Calculated properties

- Rb2Ag2SeTe [P-6m2], -1% biaxial strain in the (10-10) plane: ωB97X computed direct gap Eg,dir 4.747 eV
- CaCd2 [Imma]: r2SCAN meta-GGA average phonon frequency of the Ca atoms 132 cm⁻¹, average phonon frequency of the Cd atoms 87 cm⁻¹
- Cs2SnS14 [P21/c]: r²SCAN+rVV10 closest S–S contact distance 2.04 angstrom, nearest-neighbour bond length d(Sn–S) 2.59 angstrom, nearest-neighbour bond length d(Cs–S) 3.52 angstrom
- Na3Tb2TmS6 [C2/m]: r2SCAN meta-GGA (remark: 4f levels left out) convex hull distance ΔE_hull 1 meV atom⁻¹, density ρ 4.60 g/cm^3
- Cs2CdV2O6Cl2 [Cm]: r2SCAN meta-GGA largest electro-optic tensor element rij 3.64 pm/V, largest EO figure of merit n³r 20.7 pm/V, maximum electro-optic figure of merit n³r/ε (ε along the field) 2.21 pm/V
- Na2Li4AcScP4 [C2/m]: PET-OMat-S (machine-learned potential) isotropic shear modulus μ (Hill approximation) 35.36 GPa, Hill-averaged Young's modulus 83.36 GPa, Γ-point frequency of the computational cell's topmost phonon branch 460.6 cm⁻¹, enthalpy of mixing ΔH_mix from the P-3m1 end members NaLi2AcP2 and NaLi2ScP2 53.23 meV atom⁻¹, polycrystalline Poisson's ratio ν (Hill average) 0.179, longitudinal sound velocity vl (polycrystalline) 5.082 km s⁻¹
- R-3m TlBiS2(10-14) on Pnma Cs2S(001), fit 2: r²SCAN+rVV10 with HSE06 band edges valence band offset ΔEv (positive if lower in the substrate) 0.951 eV, conduction band offset ΔEc (positive if lower in the substrate) -1.87 eV
- LaGaTeO6 [P-31c]: r2SCAN meta-GGA me* 0.62 m_0
- Ag2Al2Se3S [C2], V_S, in the growth that favours it most: r²SCAN with HSE06 band edges E_form at the VBM (q = +2) 0.43 eV, E_form at the VBM (q = 0) 1.90 eV, E_form at the VBM (q = -1) 4.13 eV, E_form at the VBM (q = -2) 7.35 eV
- CaIrPtSi2(100) [P4/nmm], 6.1 Å film: MVS N(E) within ~0.2 eV of EF 0.460 states/eV per atom
- NaMg2Cd2P3 [R-3m]: HSE06 hybrid DFT heat of formation -0.50 eV/atom
- R-3m KHoS2(10-14) on P4mm BaTiO3(210): r²SCAN+rVV10 with HSE06 band edges (remark: 4f levels left out) valence band offset ΔEv (positive if lower in the substrate) 0.948 eV, conduction band offset ΔEc (positive if lower in the substrate) 0.844 eV